DFT results

Compound & Symmetry & Case & Functional & Sommerfeld constant [mJ/(mol K²)] & experimental value \\
\hline
hexagonal WCo5 (10-10) & P-62m & slab thickness = 15.1 Å & PBEsol+DMFT & 60.54 & - \\
orthorhombic Ti2Au2Al3Ga & Fmmm & - & PBEsol+DMFT & 10.256 & - \\
cubic CoGeSi & F-43m & - & PBEsol+DMFT & 3.573 & - \\
trigonal BaCuTeO6 (11-20) & P312 & slab thickness = 5.1 Å & PBEsol+DMFT & 44.010 & - \\
Ir4Co5 & - & (110) thin film, thickness ≈ 11 Å, indexed as {100} in the underlying cubic cell & PBEsol+DMFT & 66.060 & - \\
rock-salt TiN & Fm-3m & -1% biaxial strain in the (111) plane & PBEsol+DMFT & 2.260 & unstrained TiN (B1, Fm-3m): Sommerfeld coefficient 3.3 mJ/(mol K²) (low-temperature specific heat) \\
tetragonal YCo2Sn & I4/mmm & constrained to the YRh2Sn lattice & PBEsol+DMFT & 19.812 & - \\
trigonal TiPt2S3Se3 & P3m1 & - & PBEsol+DMFT & 1.710 & - \\
orthorhombic TaNb2Si6 & I212121 & 67% unlike-species pairs, I212121 ordering & PBEsol+DMFT & 8.208 & - \\
tetragonal BaFeRhAs2 & I-4m2 & - & PBEsol+DMFT & 8.590 & - \\
tetragonal ZrTaNi2Ge4 & P4mm & shear strain of +3.6% between the [001] and [100] directions & PBEsol+DMFT & 20.616 & - \\
trigonal PtPd2 & P-3m1 & - & PBEsol+DMFT & 11.847 & - \\